DFT results

With r2SCAN+rVV10, we obtain for ordered AlBr<sub>1.5</sub>Cl<sub>1.5</sub> in P31m a maximum phonon frequency ω<sub>max</sub> at the Gamma point (no NAC) of 416 cm-1, a position of the strongest Raman peak between 120 and 400 cm⁻¹ of 243 cm-1, a scattering efficiency S of the strongest band at Raman shifts from 120 to 400 cm⁻¹ of 196.2 10⁻⁹ per cm and steradian, a total Raman efficiency S<sub>tot</sub> in the 120–400 cm⁻¹ window without LO lines of 250.9 10⁻⁹ per cm and steradian and an integrated intensity of the strongest Raman peak between 120 and 400 cm⁻¹ relative to the whole spectrum of 71 %.
Calculations on InSbCl<sub>6</sub> in R3 with r2SCAN+rVV10 yield a maximum phonon frequency ω<sub>max</sub> at the Gamma point (no NAC) of 272 cm-1, a position of the strongest Raman peak between 120 and 400 cm⁻¹ of 250 cm-1, a scattering efficiency S of the strongest band at Raman shifts from 120 to 400 cm⁻¹ of 302.5 10⁻⁹ per cm and steradian, a total Raman efficiency S<sub>tot</sub> in the 120–400 cm⁻¹ window without LO lines of 702.5 10⁻⁹ per cm and steradian and an area fraction of the most intense Raman band in the 120–400 cm⁻¹ range among all bands above 50 cm⁻¹ (excluding longitudinal modes) of 31 %.
With r2SCAN, we obtain for Li<sub>2</sub>MoOsAl<sub>4</sub> in P4/mmm a maximum phonon frequency ω<sub>max</sub> at the Gamma point (no NAC) of 470 cm-1, a minimum optical vibrational frequency of 149 cm-1 and a phonon ω<sub>rms</sub> of 301 cm-1.
Calculations on YCuSi in I41md with r2SCAN yield a maximum phonon frequency ω<sub>max</sub> at the Gamma point (no NAC) of 358 cm-1, a minimum optical vibrational frequency of 122 cm-1 and a phonon ω<sub>rms</sub> of 206 cm-1.